| Crystal | Space group | Theory | Net magnetic moment [μB/formula unit] |
|---|---|---|---|
| F6FeKNi | No. 131 | r2SCAN+U | 0.00 |